Computed values

- tetragonal CaLa₅Se₈ (space group I4̄): r2SCAN+rVV10 convex hull distance ΔE_hull 7 meV atom⁻¹, cohesive energy Ec 5.55 eV per atom, N(EF) 0.56 per eV per atom, Sommerfeld constant without mass enhancement 18.6 mJ/(mol K²), crystallographic density Dx 6.15 g/cm^3
- tetragonal Ca₂Ni₄ZnP₃ (space group P4̄m2): r2SCAN convex hull distance ΔE_hull 44 meV atom⁻¹, cohesive energy Ec 4.23 eV per atom, N(EF) 0.53 per eV per atom, Sommerfeld constant without mass enhancement 12.5 mJ/(mol K²), crystallographic density Dx 5.43 g/cm^3
- tetragonal La₂MnIr₄Si₃ (space group P4̄m2): r2SCAN convex hull distance ΔE_hull 0.0 meV atom⁻¹, cohesive energy Ec 6.37 eV per atom, N(EF) 0.53 per eV per atom, Sommerfeld constant without mass enhancement 12.5 mJ/(mol K²), crystallographic density Dx 11.06 g/cm^3, ΔEf with SOC -1.006 eV per atom
- LaCoAuGe2 (space group I-4m2): r2SCAN convex hull distance ΔE_hull 59 meV atom⁻¹, cohesive energy Ec 4.54 eV per atom, N(EF) 0.30 per eV per atom, Sommerfeld constant without mass enhancement 3.55 mJ/(mol K²), crystallographic density Dx 9.30 g/cm^3, ΔEf with SOC -0.582 eV per atom
- monoclinic Ni₃Cu (space group C2/m): r2SCAN convex hull distance ΔE_hull 38 meV atom⁻¹, cohesive energy Ec 4.43 eV per atom, N(EF) 0.89 per eV per atom, Sommerfeld constant without mass enhancement 8.36 mJ/(mol K²), crystallographic density Dx 9.28 g/cm^3
- orthorhombic Y₂AlB₂ (space group Cmmm): r2SCAN convex hull distance ΔE_hull 71 meV atom⁻¹, cohesive energy Ec 5.34 eV per atom, N(EF) 0.34 per eV per atom, Sommerfeld constant without mass enhancement 3.95 mJ/(mol K²), crystallographic density Dx 4.56 g/cm^3
- monoclinic Pd₆AgAu (space group C2/m): r2SCAN convex hull distance ΔE_hull 11 meV atom⁻¹, cohesive energy Ec 3.90 eV per atom, N(EF) 1.07 per eV per atom, Sommerfeld constant without mass enhancement 20.16 mJ/(mol K²), crystallographic density Dx 12.62 g/cm^3, ΔEf with SOC -0.046 eV per atom
- orthorhombic TaNb₂B₄ (space group Immm): r2SCAN convex hull distance ΔE_hull 15 meV atom⁻¹, cohesive energy Ec 7.34 eV per atom, N(EF) 0.27 per eV per atom, Sommerfeld constant without mass enhancement 4.41 mJ/(mol K²), crystallographic density Dx 9.35 g/cm^3, ΔEf with SOC -0.823 eV per atom
- orthorhombic Mg₄NiSn (space group Immm): r2SCAN convex hull distance ΔE_hull 41 meV atom⁻¹, cohesive energy Ec 2.61 eV per atom, N(EF) 0.24 per eV per atom, Sommerfeld constant without mass enhancement 3.42 mJ/(mol K²), crystallographic density Dx 3.73 g/cm^3, ΔEf with SOC -0.150 eV per atom
- YNi6Zn6 (space group Immm): r2SCAN convex hull distance ΔE_hull 31 meV atom⁻¹, cohesive energy Ec 3.43 eV per atom, N(EF) 0.48 per eV per atom, Sommerfeld constant without mass enhancement 14.7 mJ/(mol K²), crystallographic density Dx 8.11 g/cm^3
- La8Sb5Te (space group I-4): r2SCAN+rVV10 convex hull distance ΔE_hull 29 meV atom⁻¹, cohesive energy Ec 4.97 eV per atom, N(EF) 1.06 per eV per atom, Sommerfeld constant without mass enhancement 35.0 mJ/(mol K²), crystallographic density Dx 6.81 g/cm^3, ΔEf with SOC -1.377 eV per atom
- orthorhombic Co₅Ni₃ (space group Cmmm): r2SCAN convex hull distance ΔE_hull 20 meV atom⁻¹, cohesive energy Ec 4.70 eV per atom, N(EF) 0.85 per eV per atom, Sommerfeld constant without mass enhancement 16.08 mJ/(mol K²), crystallographic density Dx 9.18 g/cm^3